{"compound": "CsNpBS4", "space_group": "P2_1/m, no. 11", "method": "r²SCAN", "sizes of spin moments (with spin-orbit coupling, Np) [μB]": 2.77, "net spin moment (with spin-orbit coupling) [μB per formula unit]": 2.87}
{"compound": "Nb2SiTe4", "space_group": "P2_1/c, no. 14", "system": "Te-site Se (Se_Te), at (0.12, 0.73, 0.88), Wyckoff 4e, for the growth condition that minimizes the defect's E_f", "method": "r²SCAN+rVV10 with HSE06 band edges", "formation energy with Fermi level in mid gap [eV]": 0.07}
{"compound": "Ta2C3", "space_group": "Cmcm", "method": "LDA", "density of states within about 0.2 eV of the Fermi level [states/eV per atom]": 0.307}
{"compound": "Sr2PbO4", "space_group": "P21/m", "method": "MACE-MPA-0 (machine-learned potential)", "lowest optical phonon at the zone centre (negative if imaginary) [cm⁻¹]": -78.61}
{"compound": "SrCo2Si", "space_group": "R-3m, no. 166", "method": "r²SCAN", "mean Bader basin volume (Sr) [Å³]": 21.1, "mean Bader basin volume (Co) [Å³]": 17.2, "mean Bader basin volume (Si) [Å³]": 22.1}
{"compound": "Cu2GaTeS2", "space_group": "Cc, no. 9", "method": "r²SCAN", "elastic constant (C44) [GPa]": 22.3, "elastic constant (C55) [GPa]": 24.9, "elastic constant (C66) [GPa]": 32.3, "elastic constant (C15) [GPa]": 10.2, "elastic constant (C25) [GPa]": -10.8, "elastic constant (C35) [GPa]": 0.5}
{"compound": "AlSiCN", "space_group": "P3m1, no. 156", "system": "neutral N vacancy (V_N), N-rich growth conditions", "method": "r²SCAN", "unrelaxed formation energy [eV]": 6.30, "change of net moment [μB]": 1}
{"compound": "Pmn21 WTe2(001) on Pbam Ca2SnO4(010)", "method": "r²SCAN+rVV10", "shortest distance across [Å]": 2.92, "interface dipole [eV]": -0.807}
{"compound": "C7H5N3OS", "space_group": "P2_1/c, no. 14", "method": "r²SCAN+rVV10", "electron density of states mass [m_e]": 5.5, "effective density of conduction states at 300 K [per cm³]": 3.3e+20, "distance to the next conduction band [eV]": 0.00, "hole mass [m_e]": 5.3, "hole density of states mass [m_e]": 4.5, "effective density of valence states at 300 K [per cm³]": 2.4e+20}
{"compound": "KTa5O13", "space_group": "Pbcm, no. 57", "method": "r²SCAN", "distance to the next valence band [eV]": 0.00}
{"compound": "ZnVO3", "space_group": "Cmcm, no. 63", "method": "PBEsol+U", "highest polar longitudinal frequency [cm-1]": 1049}
{"compound": "Cr2Fe5SiB2", "space_group": "P4/mbm, no. 127", "method": "r²SCAN", "net moment [μB per atom]": 0.20}
{"compound": "Cs2MgCl4", "space_group": "Pnma, no. 62", "method": "r²SCAN+rVV10", "highest phonon frequency [cm-1]": 409, "highest longitudinal phonon frequency at gamma [cm-1]": 409, "mean phonon frequency [cm-1]": 133, "Debye temperature of the mean phonon frequency [K]": 254, "widest phonon gap [cm-1]": 109, "zero point energy [meV/atom]": 24.6}
{"compound": "KAu5", "space_group": "P6/mmm, no. 191", "method": "r²SCAN", "interband ε2 (0.5 eV)": 44, "interband ε2 (0.75 eV)": 11, "interband ε2 (1 eV)": 6.1, "interband ε2 (1.25 eV)": 5.6, "interband ε2 (1.5 eV)": 6.3, "interband ε2 (2 eV)": 8.0}
{"compound": "andradite garnet Ca3Fe2Si3O12", "method": "r²SCAN + SOC", "orbital moments (spins along a, Fe) [μB]": 0.011}
{"compound": "orthorhombic Cu2ZnSiS4", "system": "+1.5% equibiaxial strain in (001)", "method": "HSE", "calculated smallest direct gap [eV]": 2.571, "measured": "unstrained Cu2ZnSiS4 (wurtz-stannite, Pmn21): smallest direct gap = 3.32 eV (300 K)"}
{"compound": "a-Sn23.2Zn7.4Al6.3O63.2", "method": "r²SCAN+rVV10", "remark": "a learned potential made the glass", "density [g/cm³]": 6.02}
{"compound": "LaAs2", "space_group": "P2_1/c, no. 14", "system": "temp. 300 K", "method": "r²SCAN+rVV10", "frequency below which heat is carried in 100 nm grains (50%) [cm-1]": 63, "frequency below which heat is carried in 100 nm grains (90%) [cm-1]": 117}
{"compound": "Y4Ir3Ag", "space_group": "R-3m, no. 166", "method": "r²SCAN", "states at the Fermi level [per eV per atom]": 0.47}
{"compound": "TlVSbCl6", "space_group": "P312", "method": "r²SCAN+U+rVV10", "mean electron mass [electron masses]": 1.50}
{"compound": "Y2Ni2Sb", "space_group": "P4/mbm", "method": "r²SCAN", "colour CIELAB (L*)": 79, "colour CIELAB (a*)": 1, "colour CIELAB (b*)": 4, "colour CIELAB (C*)": 4}
{"compound": "Ia-3 Y2O3(110) on F-43m SiC(110)", "method": "r²SCAN+rVV10 with HSE06 band edges", "valence offset (film less substrate) [eV]": -2.16, "conduction offset (film less substrate) [eV]": 1.30}
{"compound": "Lu3AlO6", "space_group": "Cmc2_1, no. 36", "system": "H interstitial (H_i), growth conditions giving the lowest defect formation energy", "method": "r²SCAN with HSE06 band edges", "formation energy with Fermi level in mid gap [eV]": 1.49}
{"compound": "PaHS2", "space_group": "R3m, no. 160", "method": "HSE", "calculated least direct gap [eV]": 2.61, "calculated band gap with spin-orbit coupling [eV]": 2.19, "calculated least direct gap with spin-orbit coupling [eV]": 2.39}
{"compound": "Ce2YTiN5", "space_group": "Cmc2_1, no. 36", "method": "r²SCAN", "energy of formation [eV per atom]": -1.64}
{"compound": "Rb2Mg2BiAs", "space_group": "P4mm, no. 99", "method": "r²SCAN+rVV10", "energy of formation [eV per atom]": -0.70}
{"compound": "Li2VCl4", "space_group": "Cmmm", "method": "r²SCAN+U", "energy above hull [meV/atom]": 0.0, "density [g/cm³]": 2.52}
{"compound": "TaMnRuIr", "space_group": "F-43m, no. 216", "method": "r²SCAN + SOC", "orbital moments (spins along a, Mn) [μB]": 0.025, "orbital moments (spins along a, Ru) [μB]": 0.014, "orbital moments (spins along a, Ir) [μB]": 0.033}
{"compound": "TiAu5", "space_group": "Cmmm, no. 65", "system": "at a pressure of 10 GPa", "method": "PBEsol+DMFT", "largest lasting moment of a d shell in the paramagnet [μB]": 0.619, "largest instantaneous moment of a d shell [μB]": 1.718, "mass enhancement of the quasiparticles": 1.429}
{"compound": "CsGa3", "space_group": "I-4m2, no. 119", "system": "temp. 600 K", "method": "r²SCAN", "cubic forces at classical thermal displacements percent of harmonic": 29, "four phonon percent of heat carrying phonons scattering": 13, "tunnelling percent of conductivity": 20}
{"compound": "La4CoCu3", "space_group": "P4/mmm, no. 123", "method": "r²SCAN + SOC", "orbital moments (spins along c, Co) [μB]": 0.062, "orbital moments (spins along a, Co) [μB]": 0.062}
{"compound": "SrMgSi", "space_group": "Pnma, no. 62", "system": "Mg-site vanadium", "method": "r²SCAN with HSE06 band edges", "transition level above valence band (+1/0) [eV]": 0.08, "transition level below conduction band (+1/0) [eV]": 0.28}